First-principles data

At the r²SCAN+D3(BJ) level, neutral Zrᵢ in N2 O1 Zr2 in I4/mmm, tetragonal (25-atom cell) (remark: doubtful: the moment doesn't fit the electron count, so bands are partly filled on this k-mesh) shows a total magnetic moment per cell of 1.778 μ_B and a largest atomic spin magnetic moment of 0.525 μ_B.

At the r²SCAN+rVV10 level, Pt(111) in contact with antifluorite-structured Li₂O(110) (remark: this method failed a lab check: a work of adhesion's change between two substrates) shows an ideal work of separation of 1.29 J m-2, a work of adhesion (limited to the metal's work of cohesion) of 1.29 J m-2 and a wetting angle of 113 °.

According to HSE06+D3, Mo1 S16 Te7 in R3̄m, rhombohedral has a largest atom-resolved magnetic moment of 1.54 μ_B and a Js of 0.04 T.

According to r²SCAN, the P(Te)–P(Te) center in zinc telluride has an E_rel (lowest found at r = 6.11 Å, q = -2, zero at the nearest pair) of -0.11 eV.